Computed values

HSE06 run on baddeleyite (ZrO2), vacancy–strontium complex (VO–SrZr) (remark: the host may rearrange around Sr_Zr(0)) finished: pairing energy for neutral defects (positive = bound) = 6.82 eV
HSE06 run on monoclinic HfO2, copper–lutetium complex (Cu_i–Lu_Hf) finished: pairing energy for Fermi level at the host's own trapped hole's level (positive = bound) = 0.37 eV, pairing energy for Fermi level in the middle of the gap (positive = bound) = 0.34 eV, pairing energy for Fermi level at the conduction band minimum (positive = bound) = 0.00 eV, pairing energy for neutral defects (positive = bound) = 4.85 eV
HSE06 run on zinc-blende SiGe (F-43m), phosphorus–carbon complex (PGe–CSi), atomically ordered alloy (remark: C_Si–P_Ge(0) can rearrange into a lower defect; C_Si(0) can rearrange into a lower defect) finished: pairing energy for neutral defects (positive = bound) = 0.00 eV
HSE06 run on beta-Ga2O3 (C2/m), C on O's site next to C on O's site (remark: C_O–C_O(+4) may not be converged; the host may rearrange around C_O–C_O(+4)) finished: pairing energy for C_O^{0} + C_O^{+4} -> (C_O–C_O)^{+4} (positive = bound) = 2.07 eV